Computed values

Task: estimate the r²SCAN result for Bi₂CuPt₇Sb₂ (I4/mmm).
Answer: electrons per atom (filled shells, Pt 5d) 9.1, band centre from the Fermi level (filled shells, Pt 5d) -3.32 eV, electrons per atom (filled shells, Cu 3d) 9.7, band centre from the Fermi level (filled shells, Cu 3d) -2.21 eV, electrons per atom (filled shells, Bi 6s) 1.9 and band centre from the Fermi level (filled shells, Bi 6s) -11.09 eV